crystal, space group, functional, result
vacancy-ordered double perovskite Cs2TeBr6, Fm-3m, PBEsol+D3(BJ), conventional cell volume (Z = 4) 1142 Å³
As3Te2, R-3m, optB86b-vdW, unit-cell volume (hexagonal axes) 366.9 Å³; number of formula units Z 3
Hf2ZnAl3, R-3m, r2SCAN, "volume of the unit cell (hexagonal axes, 18 atoms) 302.0 Å³; volume per atom 16.78 Å³"
BaTiRhP2, #119, PBEsol, volume of the unit cell 200.2 Å³; number of formula units Z 2